First-principles data

compound; space group; method; result
Ce₃SiN₅; #140; r2SCAN meta-GGA; "first-neighbor distance r(Si–N) 1.74 angstrom; first-neighbor distance r(Ce–N) 2.31 angstrom"
La₂SiCl₂; #164; r2SCAN+rVV10; "first-neighbor distance r(La–Cl) 2.94 angstrom; first-neighbor distance r(La–Si) 3.08 angstrom"
intermetallic CaPdSn₂; #63; r2SCAN meta-GGA; "first-neighbor distance r(Pd–Sn) 2.78 angstrom; first-neighbor distance r(Ca–Pd) 3.07 angstrom"
protactinium indium antimonide Pa₂InSb₃; #115; r2SCAN+rVV10; "first-neighbor distance r(In–Sb) 3.04 angstrom; first-neighbor distance r(Pa–Sb) 3.10 angstrom"
intermetallic Mn₂Co; #63; r2SCAN meta-GGA; first-neighbor distance r(Mn–Co) 2.49 angstrom
PdAg4Au4; I4/mmm; r2SCAN meta-GGA; "first-neighbor distance r(Ag–Au) 2.88 angstrom; first-neighbor distance r(Pd–Au) 2.88 angstrom"
CsMgZn₃As₂P; #25; r2SCAN meta-GGA; "first-neighbor distance r(Zn–As) 2.48 angstrom; first-neighbor distance r(Mg–As) 2.56 angstrom; first-neighbor distance r(Zn–P) 2.59 angstrom; first-neighbor distance r(Cs–As) 3.79 angstrom"
SrAs2O6; P-31m; r2SCAN meta-GGA; "first-neighbor distance r(As–O) 1.84 angstrom; first-neighbor distance r(Sr–O) 2.52 angstrom"
iron monoaluminide; #11; r2SCAN meta-GGA; "shortest Fe–Fe bond length 2.44 angstrom; first-neighbor distance r(Fe–Al) 2.46 angstrom"
intermetallic MnFeAl₂; #123; r2SCAN meta-GGA; "first-neighbor distance r(Fe–Al) 2.65 angstrom; first-neighbor distance r(Mn–Al) 2.65 angstrom"
intermetallic CrRh₄Zn₃; #47; r2SCAN meta-GGA; "first-neighbor distance r(Cr–Rh) 2.57 angstrom; first-neighbor distance r(Rh–Zn) 2.59 angstrom"
indium telluride In₃Te₄; #166; r2SCAN+rVV10; first-neighbor distance r(In–Te) 2.87 angstrom
MgAg6Ga5; C2/m; r2SCAN meta-GGA; "first-neighbor distance r(Ag–Ga) 2.79 angstrom; first-neighbor distance r(Mg–Ag) 2.82 angstrom"
Ge₂SiS₆; #72; r2SCAN meta-GGA; "first-neighbor distance r(Si–S) 2.13 angstrom; first-neighbor distance r(Ge–S) 2.23 angstrom"
sodium plutonium tin selenide Na₂PuSnSe₄; #10; r2SCAN+rVV10; "first-neighbor distance r(Sn–Se) 2.86 angstrom; first-neighbor distance r(Pu–Se) 2.89 angstrom; first-neighbor distance r(Na–Se) 3.00 angstrom"
rubidium nickel iron sulfide Rb₂NiFeS₄; #70; r2SCAN+rVV10; "first-neighbor distance r(Ni–S) 2.19 angstrom; first-neighbor distance r(Fe–S) 2.20 angstrom; first-neighbor distance r(Rb–S) 3.42 angstrom"